First-principles data

Calculations on TiNb3Co7Al (R3m, rhombohedral) with PBEsol (remark: another spin order may be lower) yield a magnetic moment per formula unit of 1.10 μB.

Calculations on NbCoNiAl (F-43m) with LDA yield a magnetic moment of 0.00 μB/formula unit.

Calculations on SrIn2P2 (R-3m, rhombohedral) with r2SCAN yield a magnetic moment of 0.00 μB per formula unit.

Calculations on NH4SnN2I3 (R3m, rhombohedral) with r2SCAN yield a net magnetic moment of 0.00 μB/formula unit.

Calculations on Ni5Ge (C2/m, monoclinic) with r2SCAN yield a magnetic moment per formula unit of 1.67 μB.

With r2SCAN, we obtain for YCr2SiC (Cmcm, orthorhombic) a magnetic moment of 0.00 μB/formula unit.

With r2SCAN, we obtain for MgMoB4 (P6/mmm, hexagonal) a M_tot of 0.00 μB per formula unit.

Calculations on KSnSb (P63mc, hexagonal) with r2SCAN yield a magnetic moment of 0.00 μB per formula unit.

With r2SCAN, we obtain for BaCr4S7 (P21/c, monoclinic) a magnetic moment of 0.00 μB per formula unit.

Calculations on Ni3O8 (R-3, rhombohedral) with r2SCAN (remark: not the ground state) yield a magnetic moment per formula unit of 4.00 μB.

With r2SCAN, we obtain for Ti2GeSi3 (Amm2, orthorhombic) a net magnetic moment of 0.00 μB per formula unit.

Calculations on Li2MgCuF6 (P4/mmm, tetragonal) with r2SCAN+D4 (remark: another spin order may be lower) yield a net magnetic moment per f.u. of 1.0 Bohr magnetons.

With r2SCAN+U, we obtain for NbV3O8 (Immm) a total magnetic moment of 4.00 μB per formula unit.

Calculations on MgTbNi (Cmcm, orthorhombic) with HSE06 (remark: other calculations of this phase find no net moment) yield a magnetic moment per formula unit of 6.39 μB.

Calculations on ScGaSb2 (P3m1) with r2SCAN+rVV10 yield a magnetic moment per formula unit of 0.00 μB.

With PBE, we obtain for ZrV2Cu9 (R-3m) (remark: another spin order may be lower) a M_tot of 5.9 μB per formula unit.

Calculations on MnRh5Se8 (F-43m, cubic) with r2SCAN yield a total magnetic moment per formula unit of 2.00 μB.

Calculations on Sc3AlO6 (R-3, rhombohedral) with r2SCAN yield a magnetic moment of 0.00 μB/formula unit.

Calculations on YCuAl (P-62m, hexagonal) with r2SCAN yield a total spin moment of 0.00 μB/formula unit.

With PBE, we obtain for TiNbS4 (P-4m2, tetragonal) (remark: another spin order may be lower) a total spin moment of 0.98 μB per formula unit.

With r2SCAN+U, we obtain for K2CrBr4F (P4/mmm) a total spin moment of 0.00 μB/formula unit.

With r2SCAN, we obtain for HfNb3Re4C2 (P4mm, tetragonal) a net magnetic moment of 0.00 μB per formula unit.

Calculations on CeCu2NpO2Se2 (P4mm, tetragonal) with r2SCAN yield a total magnetic moment per formula unit of 3.00 μB.

Calculations on Tc7SiO24 (Pm-3m, cubic) with r2SCAN yield a total spin moment of 0.00 μB/formula unit.

With r2SCAN, we obtain for CsRbPd2Te4 (C2221, orthorhombic) a magnetic moment of 0.00 μB/formula unit.

With r2SCAN, we obtain for CsRhPb4 (I4/mcm, tetragonal) a net moment of 0.00 μB/formula unit.

Calculations on CdZn7Se8 (F-43m, cubic) with HSE06 yield a total spin moment of 0.00 μB per formula unit.

With r2SCAN0, we obtain for Cs2MnF4 (I4/mmm, tetragonal) (remark: other calculations of this phase find no net moment) a net magnetic moment of 5.00 μB/formula unit.

With HSE06, we obtain for Y3O3(BO3) (R3c, rhombohedral) a magnetic moment per formula unit of 0.00 μB.

With r2SCAN+rVV10, we obtain for Rb2LiNbTe4 (Fddd, orthorhombic) a total magnetic moment per formula unit of 0.00 μB.

Calculations on CaCoCrWSe6 (P-1, triclinic) with r2SCAN yield a net moment per formula unit of 0.00 μB.

Calculations on TiFeP (P-62m, hexagonal) with r2SCAN yield a total spin moment of 0.00 μB/formula unit.